r²SCAN gives delafossite AgScO2 a unit cell volume (hexagonal axes, 12 atoms) of 165.4 Å³.
r²SCAN predicts that tetragonal InSc2N3 (space group #123) has a unit cell volume (Z = 2) of 141.9 Å³.
r²SCAN gives trigonal Mg4Bi2O9 (space group #165) a unit cell volume (30 atoms) of 351.3 Å³.
SCAN gives 3R-zirconium dichloride a cell volume (hexagonal axes) of 198.9 Å³, a number of formula units Z of 3 and a volume per atom of 22.10 Å³.
PET-OMat-S (machine-learned potential) predicts that tetragonal Ni4CaAsP2 (space group #123) has a volume of the unit cell (Z = 1) of 112.2 Å³.
r2SCAN+rVV10 gives tetragonal In2SiTe (space group #122) a volume of the unit cell of 503.7 Å³ and a number of atoms in the cell of 16.
r²SCAN gives monoclinic HgZn2CdSeTe3 (space group #8) a cell volume (16 atoms) of 484.0 Å³ and a volume per atom of 30.25 Å³.
MACE-MPA-0+D3(BJ) (machine-learned potential) predicts that monoclinic C5H4N2O2 (space group #11) has a volume of the unit cell (26 atoms) of 266.9 Å³.
r2SCAN+rVV10 predicts that PbMo4Re2Se8 (space group P-1) has a unit-cell volume of 315.2 Å³, a number of formula units Z of 1 and a volume per atom of 21.01 Å³.
r²SCAN gives monoclinic Ga2TeS2 (space group #9) a cell volume V (Z = 4) of 501.4 Å³ and a volume per atom of 25.07 Å³.
r2SCAN+rVV10 gives LiAlH4 (space group P21/c) a unit cell volume of 100.4 Å³ and a number of atoms in the cell of 12.
r2SCAN+rVV10 predicts that AgNTe2 (space group Cmmm) has a unit cell volume of 486.4 Å³, a number of formula units Z of 4 and a volume per atom of 30.40 Å³.
r²SCAN predicts that Ge2MgSe2Te (space group Immm) has a conventional cell volume of 282.2 Å³ and a number of atoms in the cell of 12.
r2SCAN+rVV10 gives tetragonal Zn3La4As8 (space group #111) a unit cell volume of 340.8 Å³ and a number of atoms in the cell of 15.
r2SCAN+rVV10 predicts that Sm4(HO2)(SeO3)4(OH)3·4H2O (space group P1) has a cell volume V of 449.8 Å³ and a number of atoms in the cell of 41.
GFN1-xTB (tight binding) predicts that rhombohedral Ga7P2As5 (space group #160) has a unit cell volume (hexagonal axes, Z = 3) of 988.5 Å³.